* ZnIr2Sc in P4/mmm: r2SCAN ΔH_f -0.69 eV atom⁻¹
* HfBiCa2O6 in R3: r2SCAN hull distance 74 meV per atom, energy of cohesion 5.75 eV atom⁻¹, ρ_calc 6.69 g cm⁻³, formation energy with SOC -2.710 eV atom⁻¹
* zircon-type HfSiO4, diffusion of interstitial Ag, charge state +1: r2SCAN (remark: this method missed its lab check) E_m along [0 0 1] 0.03 eV
* chalcopyrite-type ZnSiP2, P on the Si site: HSE06 transition level ε(+/0) measured from the VBM 1.82 eV, transition level ε(+/0) measured down from the CBM 0.17 eV